First-principles data

With r2SCAN meta-GGA, we obtain for TaIr (Cmmm) a volume of the conventional unit cell of 127.7 Å³ and a number of formula units Z of 4. With rev-vdW-DF2, we obtain for gold zinc iodide (AuZnI₃) (C2/m) (remark: doubtful: the cell's symmetry or starting geometry may have kept it from a lower structure) a volume of the conventional unit cell (Z = 4) of 697.6 Å³. With r2SCAN meta-GGA, we obtain for cadmium manganese tin oxide (CdMnSn₂O₇) (Cmcm) a volume of the conventional unit cell of 495.9 Å³ and a number of formula units Z of 4. With optB86b-vdW, we obtain for Cu₂CoSnS₄ (copper cobalt tin sulfide) (I-42m) a volume of the conventional unit cell (Z = 2) of 307.7 Å³. With r2SCAN meta-GGA, we obtain for SrAl₂Si₂O₈ (strontium aluminosilicate) (P-3c1) a volume of the conventional unit cell of 355.7 Å³ and a number of atoms in the cell of 26. With r2SCAN meta-GGA, we obtain for intermetallic Pt₂In₃ (P-3m1) a volume of the conventional unit cell (5 atoms) of 100.6 Å³ and a volume per atom of 20.12 Å³. Calculations on Cs₂CaI₃Cl (Immm) with PET-MAD-S 1.6 (machine-learned potential) yield a volume of the conventional unit cell of 651.1 Å³ and a number of atoms in the cell of 14. Calculations on tin zinc oxide (Sn₃Zn₂O₅) (I4/mmm) with MACE-MPA-0 (machine-learned potential) yield a volume of the conventional unit cell (20 atoms) of 328.8 Å³. Calculations on calcium oxide (Ca₂O) (R-3m) with DFT-LDA yield a volume of the conventional unit cell (hexagonal axes) of 180.1 Å³ and a number of atoms in the cell of 9. With r2SCAN-L, we obtain for intermetallic Sr₂YLaIr (P4/mmm) a volume of the conventional unit cell (5 atoms) of 195.2 Å³. With r2SCAN meta-GGA, we obtain for wurtzite gallium nitride a volume of the conventional unit cell (Z = 2) of 45.49 Å³. With WC, we obtain for cubic aluminum arsenide a volume of the conventional unit cell (Z = 4) of 186.3 Å³. Calculations on CsClO2 (Cmcm) with r2SCAN meta-GGA yield a volume of the conventional unit cell of 369.8 Å³ and a number of formula units Z of 4. With PET-OMAD-S (machine-learned potential), we obtain for palladium tin germanide (Pd₅SnGe) (P4/mmm) a volume of the conventional unit cell (Z = 1) of 110.5 Å³. Calculations on scandium lead bismuth oxide (ScPb₂BiO₆) (Amm2) with LAK yield a volume of the conventional unit cell of 301.2 Å³, a number of atoms in the cell of 20 and a volume per atom of 15.06 Å³. Calculations on barium magnesium fluoride (BaMgF₂) (R-3m) with DFT (PBEsol) yield a volume of the conventional unit cell (hexagonal axes) of 280.0 Å³ and a number of formula units Z of 3. Calculations on Fe2CoAu (P4/mmm) with EAM (force field) yield a volume of the conventional unit cell of 49.80 Å³ and a number of formula units Z of 1. Calculations on intermetallic V₂Rh₃ (I4/mmm) with MACE-MPA-0 (machine-learned potential) yield a volume of the conventional unit cell of 137.6 Å³ and a number of formula units Z of 2. Calculations on cesium copper thorium sulfide (Cs₂Cu₂ThS₄) (C2/m) with HSE06 hybrid DFT yield a volume of the conventional unit cell of 473.2 Å³ and a number of formula units Z of 2. With r2SCAN+rVV10, we obtain for mercury tin arsenide (HgSnAs₂) (I-42d) a volume of the conventional unit cell of 449.4 Å³, a number of atoms in the cell of 16 and a volume per atom of 28.09 Å³. With r2SCAN meta-GGA, we obtain for Sn₂SiS₄ (Pnma) a volume of the conventional unit cell of 725.5 Å³ and a number of atoms in the cell of 28. Calculations on InS (indium monosulfide) (R3m) with DFT-LDA yield a volume of the conventional unit cell (hexagonal axes, 12 atoms) of 298.9 Å³. With HSE03, we obtain for intermetallic V₄In₃ (P6/mmm) (remark: not the ground state; doubtful) a volume of the conventional unit cell of 121.9 Å³ and a number of formula units Z of 1. With SevenNet-0 (machine-learned potential), we obtain for SrCaCd4Al4N8 (P1) a volume of the conventional unit cell of 251.4 Å³ and a number of formula units Z of 1.